First-principles data

According to r2SCAN+rVV10, Hg3SbBr2Cl in Pm has a hole effective mass in the lightest direction of 0.07 m₀, a largest principal effective mass of holes of 3.59 m₀, a DOS effective mass m_d* for holes of 0.62 m₀, a VB1–VB2 splitting at the VBM of 0.66 eV, a closest approach in energy of the top valence band to the next lower band around the VBM of 0.57 eV and a splitting between the spin-up and spin-down valence band maxima of 0.00 eV.